Calculated properties

the a-Zr0.8Mg0.2O1.8/GaN interface was studied in r²SCAN with hybrid band edges (remark: a learned potential made the glass; this method failed a lab check: barrier for electrons), where its CBO (Zr0.8Mg0.2O1.8 relative to GaN) equals 1.621 eV.
Within r²SCAN with HSE06 band edges, the PdSi/Si(110) interface, with Y segregated at the interface (remark: this method failed its lab check) is found to have a Schottky barrier height for electrons of 0.51 eV and a Schottky barrier height for holes of 0.61 eV.